Hf2InAlC (P4/mmm) was studied in r2SCAN, where its volume of the conventional unit cell equals 84.26 Å³ and its number of atoms in the cell equals 5.